Calculated properties

r2SCAN+rVV10 predicts that rhombohedral MgSb$_{2}$Te$_{4}$ (space group R$\bar{3}$m) has an energy separation to the next conduction band at the CBM of 0.40 eV, a minimum splitting between the top two valence bands near the VBM of 0.76 eV, a hole effective mass in the lightest direction of 0.41 m_0, a hole effective mass in the heaviest direction of 0.46 m_0, an abs(E$_{v}$↑ − E$_{v}$↓) of 0.00 eV and an energy separation between the highest and second-highest valence bands at the VBM k-point of 1.09 eV.